Calculated properties

Formula  Symmetry  System  Functional  50% thermal conductivity accumulation frequency [cm^-1]  90% thermal conductivity accumulation frequency [cm^-1]
CdMg3Te4  P-4m2  at 300 kelvin  r²SCAN+rVV10  26  67